Calculated properties

orthorhombic VMnPd<sub>4</sub> (space group Pmmm, orthorhombic) by r2SCAN meta-GGA => elastic constant (C11) 263 GPa, elastic constant (C12) 126 GPa, elastic constant (C13) 81.8 GPa, elastic constant (C22) 220 GPa, elastic constant (C23) 158 GPa, elastic constant (C33) 249 GPa